First-principles data

We ran r²SCAN + spin-orbit coupling on As2 Ca2 Mg1 (Cmc2_1) and found that its ΔSO is 0.23 eV, its spin splitting of the valence band is 36 meV, its valence-band spin-splitting coefficient α is 0.41 eV Å and its conduction band spin-splitting energy is 0.00 meV.
When Co4 Cu3 O12 Tl1 (Im-3) is calculated with r²SCAN + spin-orbit coupling, the ΔSO is 0.042 eV, the spin splitting of the valence band is 0.00 meV, the valence-band spin-splitting coefficient α is 0.00 eV Å, the conduction band spin-splitting energy is 0.00 meV and the coefficient α of the linear-in-k spin splitting in the conduction band is 0.00 eV Å.
We ran r²SCAN + spin-orbit coupling on KNaCaSn (F-43m) and found that its ΔSO is 0.31 eV, its spin splitting of the valence band is 0.00 meV and its conduction band spin-splitting energy is 0.00 meV.
We ran r²SCAN + spin-orbit coupling on Ag3 Cs1 Se4 Ti1 (P-43m) and found that its ΔSO is 0.050 eV, its spin splitting of the valence band is 0.00 meV and its conduction band spin-splitting energy is 0.00 meV.